NbCuCs$_2$Te$_4$ [No. 5] by DFT (r2SCAN) → cell volume 652.5 Å³, number of formula units Z 2
BaPbI [P4/nmm] by r2SCAN+rVV10 → volume of the unit cell 234.6 Å³, number of atoms in the cell 6, volume per atom 39.10 Å³
Au$_4$NiCoMg$_6$ [No. 139] by DFT (r2SCAN) (remark: doubtful: the cells may be in different spin or electronic states, so their differences needn't come from the stated change) → unit cell volume (24 atoms) 392.2 Å³, volume per atom 16.34 Å³
Zn$_2$STe [No. 156] by DFT-LDA → unit cell volume 92.53 Å³, number of formula units Z 1
KO$_2$ [No. 71] by r2SCAN+rVV10 → cell volume 97.68 Å³, number of formula units Z 2
Co$_3$RuGeSi$_3$ [No. 146] by DFT (PBEsol) → cell volume (hexagonal axes, Z = 3) 276.5 Å³
Co3(BO3)2 [Pnnm] by r2SCAN+U+rVV10 → unit cell volume (Z = 2) 207.9 Å³
K2S2 [P-62m] by r2SCAN+rVV10 → unit cell volume 357.4 Å³, number of atoms in the cell 12
ZnCd$_4$MgO$_6$ [No. 6] by DFT (r2SCAN) → unit cell volume 215.5 Å³, number of atoms in the cell 12
PtRh$_3$ [No. 194] by r2SCAN+SOC → cell volume V (Z = 2) 113.4 Å³
PdFe [No. 221] by DFT (PBE) (remark: not the ground state) → cell volume V 28.39 Å³, number of formula units Z 1
Lu$_4$Sr$_3$O$_9$ [No. 146] by DFT (r2SCAN) → volume of the unit cell (hexagonal axes) 735.8 Å³, number of atoms in the cell 48
NiCu$_3$ [No. 221] by MEAM (force field) → volume of the conventional unit cell (Z = 1) 46.30 Å³, volume per atom 11.57 Å³
TiRhCoNi [Pmmm] by SOGGA11 → unit cell volume 52.42 Å³, number of formula units Z 1
fluorite-type Sn$_2$Pt [No. 225] by MS2 → volume of the conventional unit cell 265.7 Å³, number of atoms in the cell 12
Al$_2$YScN$_4$ [No. 6] by PET-MAD-S 1.6 (machine-learned potential) → unit cell volume (8 atoms) 106.5 Å³, volume per atom 13.31 Å³
ordered Zr$_{0.75}$Ti$_{0.25}$Pd$_3$ [No. 164] by DFT (PBEsol) → conventional cell volume (16 atoms) 245.7 Å³
ScZn$_2$O$_2$N [No. 164] by HSE06+D3 → unit cell volume (Z = 1) 69.06 Å³, volume per atom 11.51 Å³
Ge4SSe2Te [Pm] by rVV10 → unit cell volume (16 atoms) 409.9 Å³
GdAu3O6 [R-3] by DFT (r2SCAN) → unit-cell volume (hexagonal axes) 426.6 Å³, number of atoms in the cell 30, volume per atom 14.22 Å³
AgHg2SbF6 [R-3] by r2SCAN+rVV10 → unit cell volume (hexagonal axes) 465.3 Å³, number of atoms in the cell 30
W$_5$Mg$_3$Na$_2$N$_{10}$ [No. 160] by DFT (r2SCAN) → volume of the conventional unit cell (hexagonal axes) 613.2 Å³, number of formula units Z 3
Al$_6$Sr [No. 136] by DFT (PBEsol) → cell volume (Z = 2) 280.3 Å³, volume per atom 20.02 Å³
GaAuSiO$_5$ [No. 51] by DFT (r2SCAN) → cell volume (Z = 2) 210.7 Å³